DFT results

Calculations on Ag<sub>4</sub>PdF<sub>7</sub> [No. 1] with DFT-r2SCAN yield a d<sub>NN</sub>(Ag–F) of 2.11 Å and a d<sub>NN</sub>(Pd–F) of 2.11 Å.
With DFT-r2SCAN, we obtain for BaPdZnSi<sub>2</sub> [No. 119] a Si–Si nearest-neighbor distance of 2.54 Å, a d<sub>NN</sub>(Pd–Si) of 2.56 Å, a d<sub>NN</sub>(Zn–Si) of 2.56 Å and a d<sub>NN</sub>(Ba–Si) of 3.36 Å.
With DFT-r2SCAN, we obtain for La3Ni2Ga2 [Pbcm] a d<sub>NN</sub>(Ni–Ga) of 2.51 Å, a d<sub>NN</sub>(La–Ni) of 2.76 Å and a d<sub>NN</sub>(La–Ga) of 3.04 Å.
With r2SCAN+rVV10, we obtain for ytterbium dibromide [No. 61] a d<sub>NN</sub>(Yb–Br) of 2.89 Å.
With DFT-r2SCAN, we obtain for RhPd<sub>2</sub>PtSn<sub>2</sub> [No. 26] a d<sub>NN</sub>(Pt–Sn) of 2.65 Å, a d<sub>NN</sub>(Rh–Sn) of 2.67 Å and a d<sub>NN</sub>(Pd–Sn) of 2.70 Å.
Calculations on Cs3Ca(AsO4)2 [C2/m] with DFT-r2SCAN yield a d<sub>NN</sub>(As–O) of 1.69 Å, a d<sub>NN</sub>(Ca–O) of 2.36 Å and a d<sub>NN</sub>(Cs–O) of 2.95 Å.
With DFT-r2SCAN, we obtain for Ba<sub>5</sub>Sb [No. 12] a d<sub>NN</sub>(Ba–Sb) of 3.52 Å and a Ba–Ba nearest-neighbor distance of 3.92 Å.
Calculations on BiMo<sub>2</sub>O<sub>7</sub>(O<sub>3</sub>) [No. 11] with r2SCAN+rVV10 yield an O–O nearest-neighbor distance of 1.34 Å, a d<sub>NN</sub>(Mo–O) of 1.71 Å and a d<sub>NN</sub>(Bi–O) of 2.33 Å.